Calculated properties

Task: estimate the r2SCAN+rVV10 result for Ce1 Cs1 S5 Sc1 in Cmcm, #63.
Answer: density of states effective mass for electrons 21 m_0, Nc at 300 K 2.5e+21 cm⁻³, energy offset of the second conduction band from the first 0.00 eV, hole effective mass 1.5 m_0, hole DOS mass mdh 2.3 m_0 and NV (300 K) 8.7e+19 cm⁻³

Task: estimate the r²SCAN result for Ca1 F1 Se2 Y1 in P4/nmm, #129.
Answer: density of states effective mass for electrons 0.78 m_0, Nc at 300 K 1.7e+19 cm⁻³, energy offset of the second conduction band from the first 0.45 eV, hole effective mass 1.1 m_0, hole DOS mass mdh 7.0 m_0 and NV (300 K) 4.7e+20 cm⁻³

Task: estimate the r2SCAN+rVV10 result for C13H12N2O2 in Cc, #9.
Answer: density of states effective mass for electrons 15 m_0, Nc at 300 K 1.5e+21 cm⁻³, energy offset of the second conduction band from the first 0.00 eV, hole effective mass 11 m_0, hole DOS mass mdh 12 m_0 and NV (300 K) 1e+21 cm⁻³

Q: What does r2SCAN+U give for Tl2MgVF6 in Fm-3m?
A: The density of states effective mass for electrons is 0.65 m_0, the Nc at 300 K is 1.3e+19 cm⁻³, the energy distance to the next-lowest conduction band with the same spin orientation is 1.30 eV, the energy separation to the opposite-spin conduction band minimum is 0.12 eV, the hole effective mass is 39 m_0 and the hole DOS mass mdh is 32 m_0.

Task: estimate the r2SCAN+rVV10 result for C10H18P2Sn in C2/c.
Answer: density of states effective mass for electrons 1.0 m_0, Nc at 300 K 2.6e+19 cm⁻³, energy offset of the second conduction band from the first 0.36 eV, hole effective mass 2.0 m_0, hole DOS mass mdh 7.5 m_0 and NV (300 K) 5.2e+20 cm⁻³

Task: estimate the r2SCAN+rVV10 result for Cd1 Cl6 K1 La1 in P-31c, #163.
Answer: density of states effective mass for electrons 1.9 m_0, Nc at 300 K 6.7e+19 cm⁻³, energy offset of the second conduction band from the first 0.00 eV, hole effective mass 14 m_0, hole DOS mass mdh 19 m_0 and NV (300 K) 2.1e+21 cm⁻³

Task: estimate the r2SCAN+rVV10 result for Cl4 H2 Rb1 Tl1 in I422, #97.
Answer: density of states effective mass for electrons 1.1 m_0, Nc at 300 K 2.8e+19 cm⁻³, energy offset of the second conduction band from the first 0.81 eV, hole effective mass 0.82 m_0, hole DOS mass mdh 0.81 m_0 and NV (300 K) 1.8e+19 cm⁻³

Task: estimate the r2SCAN+U+rVV10 result for Hg1 I6 Mn1 Na2 in R3, #146.
Answer: density of states effective mass for electrons 7.6 m_0, Nc at 300 K 5.2e+20 cm⁻³, energy distance to the next-lowest conduction band with the same spin orientation 0.01 eV, hole effective mass 3.1 m_0, hole DOS mass mdh 7.5 m_0 and NV (300 K) 5.2e+20 cm⁻³

Task: estimate the r2SCAN+U+rVV10 result for Br3 Fe1 K1 in Pnma, #62.
Answer: density of states effective mass for electrons 15 m_0, Nc at 300 K 1.5e+21 cm⁻³, energy distance to the next-lowest conduction band with the same spin orientation 0.00 eV, hole effective mass 3.6 m_0, hole DOS mass mdh 5.6 m_0 and NV (300 K) 3.3e+20 cm⁻³

Q: What does r2SCAN+rVV10 give for K2 La1 Pu1 S4 in P2/m, #10?
A: The density of states effective mass for electrons is 7.0 m_0, the Nc at 300 K is 4.6e+20 cm⁻³, the energy distance to the next-lowest conduction band with the same spin orientation is 0.15 eV, the energy separation to the opposite-spin conduction band minimum is 0.77 eV, the hole effective mass is 4.0 m_0 and the hole DOS mass mdh is 4.1 m_0.

Task: estimate the r²SCAN result for B2 S4 Sn1 in P21/c, #14.
Answer: density of states effective mass for electrons 0.81 m_0, Nc at 300 K 1.8e+19 cm⁻³, energy offset of the second conduction band from the first 0.14 eV, hole effective mass 1.4 m_0, hole DOS mass mdh 3.1 m_0 and NV (300 K) 1.4e+20 cm⁻³

Q: What does r²SCAN give for Cu1 O21 P6 Ta2 in P21/c, #14?
A: The density of states effective mass for electrons is 5.7 m_0, the Nc at 300 K is 3.5e+20 cm⁻³, the energy distance to the next-lowest conduction band with the same spin orientation is 0.00 eV, the energy separation to the opposite-spin conduction band minimum is 1.05 eV, the hole DOS mass mdh is 18 m_0 and the NV (300 K) is 2e+21 cm⁻³.

Task: estimate the r2SCAN+rVV10 result for Rb2Li2TeSe in P4mm.
Answer: density of states effective mass for electrons 0.28 m_0, Nc at 300 K 3.8e+18 cm⁻³, energy offset of the second conduction band from the first 0.56 eV, hole effective mass 1.2 m_0, hole DOS mass mdh 2.8 m_0 and NV (300 K) 1.2e+20 cm⁻³

Q: What does r²SCAN give for Gd1 S2 in P21/c, #14?
A: The density of states effective mass for electrons is 0.43 m_0, the Nc at 300 K is 7e+18 cm⁻³, the energy distance to the next-lowest conduction band with the same spin orientation is 0.98 eV, the hole effective mass is 0.42 m_0, the hole DOS mass mdh is 2.0 m_0 and the NV (300 K) is 7.2e+19 cm⁻³.

Q: What does r²SCAN give for Fr2Zr(PO4)2 in P-3m1?
A: The density of states effective mass for electrons is 2.1 m_0, the Nc at 300 K is 7.5e+19 cm⁻³, the energy offset of the second conduction band from the first is 0.26 eV, the hole effective mass is 6.2 m_0, the hole DOS mass mdh is 15 m_0 and the NV (300 K) is 1.5e+21 cm⁻³.

Task: estimate the r2SCAN+rVV10 result for Ag2 Ca1 Cl6 Cs2 in C2/m, #12.
Answer: density of states effective mass for electrons 0.49 m_0, Nc at 300 K 8.5e+18 cm⁻³, energy offset of the second conduction band from the first 1.29 eV, hole effective mass 2.0 m_0, hole DOS mass mdh 2.5 m_0 and NV (300 K) 9.9e+19 cm⁻³